At the r²SCAN level, AlPt3Y3 (Cmcm) shows a 4d-projected electron count per Y site in the occupied bands of 2.0, a band center ε_4d − E_F of occupied Y states of -2.64 eV, a 5d-projected electron count per Pt site in the occupied bands of 9.0, a band center ε_5d − E_F of occupied Pt states of -3.79 eV, a 3p-projected electron count per Al site in the occupied bands of 2.3 and a band center ε_3p − E_F of occupied Al states of -3.33 eV.

At the HSE level, TiCoFrOF5 (Imma) shows a max abs(m) in Co atomic spheres of 2.64 Bohr magnetons.

At the r²SCAN level, LiSi2P3 (Imm2) (+2.25% shear strain between [001] and [100]) shows a lowest zone-center optical phonon frequency (negative if imaginary) of 100.6 cm⁻¹.

At the r²SCAN level, In2Rh3Sb (Cmcm) shows an ε_1 at 633 nm of -5.9 and an ε_2 at 633 nm of 17.

According to r2SCAN with HSE06 band edges, Sm on Ag's site in AgI3O8 (Pnc2) (site 2b at 0.5 0 0.03) (remark: further charges may be stable) has a zero-phonon transition energy for electron capture by the q = +1 defect of 2.00 eV, a d_FC (electron capture, initial charge state +1) of 1.05 eV, an average vibrational quantum for electron capture by a centre of charge +1 of 44 meV, a lower bound on the electron–phonon coupling strength (Huang–Rhys S) for electron capture at defect charge +1 of 24.0, a classical electron capture barrier ΔE_b (initial charge +1) of 0.22 eV and a free-to-bound emission peak (radiative electron capture, initial q = +1) of 0.95 eV.

When PbSe (Fm-3m) is measured, the density is 8.1 g/cm³ (300 K). At the rev-vdW-DF2 level, PbSe (Immm) shows a ρ_calc of 8.084 g/cm3, a mean nearest-neighbour (NN) spacing of 3.079 Å and a mean nearest-neighbour (NN) distance of lead for a coordination number of 3 of 3.082 Å.

According to r2SCAN+U, Cr2ZrO7 (Pnnm) has a NN Cr–O separation of 1.67 Å and a NN Zr–O separation of 2.08 Å.

At the r2SCAN with HSE06 band edges level, In3Au on amorphous HfO2 (remark: a learned potential made the glass; doubtful) shows a Schottky barrier to the valence band of 3.88 eV.

According to HSE, Cu7Si2 (P-3m1) (at 3 GPa) has a DOS near E_F (about ±0.2 eV) of 0.179 states/eV per atom.

At the r²SCAN level, HfNb (P4/nmm) shows a magnitude of the Nb quadrupole coupling constant of 31.7 MHz and a highest nuclear quadrupole resonance frequency of niobium of 5.29 MHz.

According to r²SCAN, Tl5Na3 (I4/mmm) has a Drude plasma energy ħΩ_p of 6.07 eV, a √⟨v_F²⟩ of 9.12 ×10⁵ m/s, a product of electrical resistivity ρ and carrier mean free path λ of 12.8 ×10⁻¹⁶ Ω m², a lowest plasma frequency ω_p of 4.87 eV, a maximum plasma frequency of 6.59 eV and a best-axis ρλ of 11.3 ×10⁻¹⁶ Ω m².

At the r2SCAN with HSE06 band edges level, Sn on In's site in InGa7N8 (Cm) (in equilibrium with the phases into which the crystal would decompose) (remark: further charges may be stable) shows a formation energy at the VBM for charge state +1 of -1.64 eV and a formation energy at the VBM for charge state 0 of 1.03 eV.